Computed values

Within vdW-DF-cx, trigonal Al2Bi2Te5 (P-3m1) is found to have an exfoliation energy of 22.7 meV/Å².
KInPaCl6 (P-31c) was studied in r2SCAN+rVV10, where its mean Bader basin volume (K) equals 21.8 Å³, its mean Bader basin volume (In) equals 32.1 Å³, its mean Bader basin volume (Pa) equals 19.7 Å³ and its mean Bader basin volume (Cl) equals 36.1 Å³.